Calculated properties

crystal  symmetry  case  theory  remark  result
monoclinic MgSc2HfN4 (magnesium scandium hafnium nitride)  #10  uniaxial [100] strain of +3%, laterally clamped  PET-OMAD-S (machine-learned potential)  -  frequency of the lowest Γ-point optical mode (negative values denote imaginary frequencies) 113.0 cm-1
rhombohedral CaCu4P2 (calcium copper phosphide)  #166  (0001) in-plane biaxial strain of +1%  hybrid DFT (HSE06)  -  frequency of the lowest Γ-point optical mode (negative values denote imaginary frequencies) 71.57 cm-1
rhombohedral Ba2OsBiO6 (barium osmium bismuth oxide)  #148  under uniaxial strain of +0.75% in the [1-100] direction  DFT (PBEsol)  not the ground state  frequency of the lowest Γ-point optical mode (negative values denote imaginary frequencies) 62.14 cm-1
tetragonal intermetallic WNb2Mo5  #139  -  PET-OMAD-S (machine-learned potential)  -  frequency of the lowest Γ-point optical mode (negative values denote imaginary frequencies) 145.4 cm-1
monoclinic intermetallic Ti2TaW5  #12  (001) in-plane biaxial strain of +4.5%  DFT (r2SCAN)  -  frequency of the lowest Γ-point optical mode (negative values denote imaginary frequencies) 107.9 cm-1
tetragonal Pb2TaO4 (lead tantalum oxide)  #139  at p = 2 GPa  MACE-MPA-0 (machine-learned potential)  -  frequency of the lowest Γ-point optical mode (negative values denote imaginary frequencies) -70.28 cm-1
Ga3Al2P3As2  R3m  -  DFT (PBEsol)  -  frequency of the lowest Γ-point optical mode (negative values denote imaginary frequencies) 51.47 cm-1; average κ_L at 300 K 29.66 W m-1 K-1; lattice thermal conductivity perpendicular to the c axis at 300 K 35.07 W m-1 K-1; lattice thermal conductivity κ_L along c at 300 K 18.84 W m-1 K-1; mean phonon thermal conductivity κ_ph at 300 K, excluding phonon-isotope scattering 30.15 W m-1 K-1
tetragonal AgHg2InSe4 (silver mercury indium selenide)  #121  (001) in-plane biaxial strain of -3%  DFT (PBEsol)  -  frequency of the lowest Γ-point optical mode (negative values denote imaginary frequencies) 21.10 cm-1
tetragonal FrRb2TaO4 (francium rubidium tantalum oxide)  #121  -  PET-MAD-S 1.6 (machine-learned potential)  -  frequency of the lowest Γ-point optical mode (negative values denote imaginary frequencies) -41.09 cm-1
tetragonal BrCs2I5Mn  #107  -  DFT (r2SCAN)  -  frequency of the lowest Γ-point optical mode (negative values denote imaginary frequencies) 24.78 cm-1
tetragonal Fr2ZnF5 (francium zinc fluoride)  #123  under uniaxial strain of -1% in the [110] direction  PET-MAD-S 1.6 (machine-learned potential)  -  frequency of the lowest Γ-point optical mode (negative values denote imaginary frequencies) 39.11 cm-1
hexagonal FSeY  #186  -  SevenNet-0 (machine-learned potential)  -  frequency of the lowest Γ-point optical mode (negative values denote imaginary frequencies) 26.98 cm-1